Simulation summary

CsLiCdS2 (P3m1) by PET-MAD-S 1.6 (machine-learned potential) → unit-cell volume 130.7 Å³, number of formula units Z 1
La2InN (P63/mmc) by DFT (PBEsol) → unit-cell volume 196.2 Å³, number of formula units Z 2